Computed values

orthorhombic BaFe2OS2 (space group No. 59) by GGA-PBEsol (remark: other calculations of this phase find no net moment) -> net moment m per formula unit 7.90 μ_B
Cu2Zn2O3 (space group P2) by r²SCAN -> net moment m per formula unit 0.00 μ_B